Simulation summary

crystal & symmetry & case & theory & result \\
\hline
Bi$_3$TeO$_9$B & P6$_3$ & Si-for-B substitution (Si$_{\mathrm{B}}$) & r2SCAN with HSE06 band edges & ZPL position for hole capture by a center of charge -1 2.68 eV; structural relaxation energy after a defect of charge -1 captures a hole 1.26 eV; average vibrational quantum for hole capture by a center of charge -1 78 meV; lower bound on the HR factor for hole capture at charge -1 16.1; ΔE$_b$ (classical, nonradiative hole capture, q = -1) 0.40 eV; peak emission energy E$_{em}$ for hole capture at charge -1 (if radiative) 1.42 eV \\
SnHfO$_4$ & Cmmm & Al-for-Sn substitution (Al$_{\mathrm{Sn}}$) & r2SCAN with HSE06 band edges & ZPL energy for electron capture by the 0 charge state 3.15 eV; reorganization energy for electron capture by the q = 0 defect 1.27 eV; average phonon energy ⟨ħω⟩ for electron trapping at a defect of charge 0 54 meV; lower bound on the Huang–Rhys factor S for electron capture in charge state 0 23.8; classical barrier height E$_b$ for radiationless electron capture at defect charge 0 0.69 eV; PL peak position for radiative electron capture by the 0 charge state 1.87 eV \\